DFT results

We ran r2SCAN on V5RhIr4 (P4/mmm) and found that its interband ε2 (0.5 eV) is 30, its interband ε2 (0.75 eV) is 25, its interband ε2 (1 eV) is 25, its interband ε2 (1.25 eV) is 27, its interband ε2 (1.5 eV) is 33 and its interband ε2 (2 eV) is 36. We ran r2SCAN on intermetallic TaNbMo2 (P4/mmm) and found that its interband ε2 (3 eV) is 21 and its interband ε2 (5 eV) is 19. When the titanium niobium boride TiNb2B4 (Immm) is calculated with r2SCAN, the interband ε2 (3 eV) is 17 and the interband ε2 (5 eV) is 12. When intermetallic La2Pd3CuSn4 (P-4m2) is calculated with r2SCAN, the interband ε2 (3 eV) is 9.7 and the interband ε2 (5 eV) is 8.1. We ran r2SCAN on intermetallic Ti5Ga4 (P63/mcm) and found that its interband ε2 (3 eV) is 13 and its interband ε2 (5 eV) is 9.1. We ran r2SCAN on Sr2Pd6BiSb (C2/m) and found that its interband ε2 (0.5 eV) is 32, its interband ε2 (0.75 eV) is 19, its interband ε2 (1 eV) is 19, its interband ε2 (1.25 eV) is 24, its interband ε2 (1.5 eV) is 22 and its interband ε2 (2 eV) is 16. We ran r2SCAN on Ni2Cu5Ga (Pbam) and found that its interband ε2 (3 eV) is 9.3 and its interband ε2 (5 eV) is 7.4. When intermetallic ScNb2Mn3 (P4/mmm) is calculated with r2SCAN, the interband ε2 (0.5 eV) is 57, the interband ε2 (0.75 eV) is 36, the interband ε2 (1 eV) is 26, the interband ε2 (1.25 eV) is 26, the interband ε2 (1.5 eV) is 23 and the interband ε2 (2 eV) is 19. When intermetallic NiRh4Pt4 (I4/mmm) is calculated with r2SCAN, the interband ε2 (0.5 eV) is 191, the interband ε2 (0.75 eV) is 100, the interband ε2 (1 eV) is 63, the interband ε2 (1.25 eV) is 50, the interband ε2 (1.5 eV) is 40 and the interband ε2 (2 eV) is 26. When intermetallic Mg8Pd2Al (C2/m) is calculated with r2SCAN, the interband ε2 (0.5 eV) is 125, the interband ε2 (0.75 eV) is 84, the interband ε2 (1 eV) is 71, the interband ε2 (1.25 eV) is 47, the interband ε2 (1.5 eV) is 32 and the interband ε2 (2 eV) is 13. We ran r2SCAN on the ruthenium palladium copper germanide RuPdCuGe (F-43m) and found that its interband ε2 (3 eV) is 14 and its interband ε2 (5 eV) is 6.9. When Y5BS4 (I4/m) is calculated with r2SCAN, the interband ε2 (3 eV) is 4.8 and the interband ε2 (5 eV) is 4.9. We ran r2SCAN on intermetallic BaMg3Rh (Pm-3m) and found that its interband ε2 (0.5 eV) is 7.4, its interband ε2 (0.75 eV) is 6.1, its interband ε2 (1 eV) is 4.8, its interband ε2 (1.25 eV) is 4.4, its interband ε2 (1.5 eV) is 8.5 and its interband ε2 (2 eV) is 12. When intermetallic Fe3Rh (Immm) is calculated with r2SCAN, the interband ε2 (3 eV) is 18 and the interband ε2 (5 eV) is 6.7. We ran r2SCAN on Y3RhGa3Ge2 (P-62m) and found that its interband ε2 (3 eV) is 19 and its interband ε2 (5 eV) is 8.7. We ran r2SCAN on the thorium ruthenium silicide ThRuSi3 (I4mm) and found that its interband ε2 (3 eV) is 18 and its interband ε2 (5 eV) is 13. When intermetallic TiV4Cr (P4/mmm) is calculated with r2SCAN, the interband ε2 (3 eV) is 23 and the interband ε2 (5 eV) is 8.4. We ran r2SCAN on Sc2Bi (I4/mmm) and found that its interband ε2 (0.5 eV) is 29, its interband ε2 (0.75 eV) is 18, its interband ε2 (1 eV) is 14, its interband ε2 (1.25 eV) is 13, its interband ε2 (1.5 eV) is 12 and its interband ε2 (2 eV) is 8.9. We ran r2SCAN on intermetallic SrPtAl2 (Cmcm) and found that its interband ε2 (3 eV) is 7.4 and its interband ε2 (5 eV) is 5.0. When intermetallic ScMgZr2 (Pmm2) is calculated with r2SCAN, the interband ε2 (0.5 eV) is 74, the interband ε2 (0.75 eV) is 48, the interband ε2 (1 eV) is 40, the interband ε2 (1.25 eV) is 39, the interband ε2 (1.5 eV) is 35 and the interband ε2 (2 eV) is 18. We ran r2SCAN on intermetallic Zr6AlSn (P4/mmm) and found that its interband ε2 (3 eV) is 15 and its interband ε2 (5 eV) is 7.0. When C49 HfSi2 (Cmcm) is calculated with r2SCAN, the interband ε2 (3 eV) is 20 and the interband ε2 (5 eV) is 14. We ran r2SCAN on the hafnium rhodium germanide HfRh5Ge (P4/mmm) and found that its interband ε2 (3 eV) is 16 and its interband ε2 (5 eV) is 9.8. When intermetallic IrAu4Zn5 (P4/mmm) is calculated with r2SCAN, the interband ε2 (3 eV) is 8.2 and the interband ε2 (5 eV) is 5.1.